1. MoO(OH) (space group P2_1/m): HSE06 theoretical energy gap 2.89 eV
2. 1T-GeS2 (space group P-3m1): DD-PBE0 theoretical energy gap 1.31 eV; vs measured: GeS2 (phase not stated): band gap 3.4 eV